Calculated properties

MnGeF6 (#148); r2SCAN+U; electron effective mass mn* (density of states): 0.60 m0; effective density of states in the conduction band at 300 K: 1.2e+19 per cm³; gap to the next-higher conduction band in the same spin channel: 1.39 eV; mh*: 5.4 m0; hole density-of-states effective mass: 7.4 m0; 300 K effective density of valence-band states NV: 5e+20 per cm³
FrVI3 (#194); r2SCAN+U+rVV10; electron effective mass mn* (density of states): 3.3 m0; effective density of states in the conduction band at 300 K: 1.5e+20 per cm³; gap to the next-higher conduction band in the same spin channel: 0.00 eV; mh*: 4.8 m0; hole density-of-states effective mass: 7.1 m0; 300 K effective density of valence-band states NV: 4.8e+20 per cm³
LaSi2P6 (Cmc21); r²SCAN; electron effective mass mn* (density of states): 1.9 m0; effective density of states in the conduction band at 300 K: 6.8e+19 per cm³; energy separation to the next conduction band: 0.00 eV; mh*: 2.2 m0; hole density-of-states effective mass: 2.6 m0; 300 K effective density of valence-band states NV: 1.1e+20 per cm³
CuAuF5 (C2/c); r2SCAN+rVV10; electron effective mass mn* (density of states): 15 m0; effective density of states in the conduction band at 300 K: 1.5e+21 per cm³; gap to the next-higher conduction band in the same spin channel: 0.00 eV; mh*: 9.6 m0; hole density-of-states effective mass: 12 m0; 300 K effective density of valence-band states NV: 1e+21 per cm³
BaInSb (Cm); r2SCAN+rVV10; electron effective mass mn* (density of states): 0.69 m0; effective density of states in the conduction band at 300 K: 1.4e+19 per cm³; energy separation to the next conduction band: 0.73 eV; mh*: 0.82 m0; hole density-of-states effective mass: 1.8 m0; 300 K effective density of valence-band states NV: 6.2e+19 per cm³
CsPdP2O7 (#5); r²SCAN; electron effective mass mn* (density of states): 6.0 m0; effective density of states in the conduction band at 300 K: 3.7e+20 per cm³; gap to the next-higher conduction band in the same spin channel: 0.45 eV; mh*: 21 m0; hole density-of-states effective mass: 13 m0; 300 K effective density of valence-band states NV: 1.2e+21 per cm³
K2AgBr4 (#123); r2SCAN+rVV10; electron effective mass mn* (density of states): 7.0 m0; effective density of states in the conduction band at 300 K: 4.7e+20 per cm³; gap to the next-higher conduction band in the same spin channel: 3.05 eV; mh*: 1.7 m0; hole density-of-states effective mass: 5.6 m0; 300 K effective density of valence-band states NV: 3.3e+20 per cm³
CsK2BSe3 (#59); r2SCAN+rVV10; electron effective mass mn* (density of states): 0.45 m0; effective density of states in the conduction band at 300 K: 7.5e+18 per cm³; energy separation to the next conduction band: 0.22 eV; mh*: 1.4 m0; hole density-of-states effective mass: 1.5 m0; 300 K effective density of valence-band states NV: 4.6e+19 per cm³